Calculated properties

r2SCAN run on antiperovskite Ce3AlN [Pm-3m] finished: degree of cancellation of the positive thermal expansivity contribution by negative-γ phonon modes at room temperature (r2SCAN meta-GGA) = 0.00 %, r2SCAN full-QHA average linear CTE at room temperature = 9.3 ppm/°C